Calculated properties

| Compound | Space group | Case | Functional | Remark | avg. interatomic distance for bonded Sn–O pairs [Å] | avg. interatomic distance for bonded Pt–O pairs [Å] |
|---|---|---|---|---|---|---|
| Pt₀.₅Sn₀.₅O₂ | P4₂/mnm, No. 136 | chemically disordered alloy | r2SCAN | The cell didn't keep the structure that is given, since the atoms of one kind of site moved 0.13 Å together, so its values are those of a distorted form | 2.05 | 2.02 |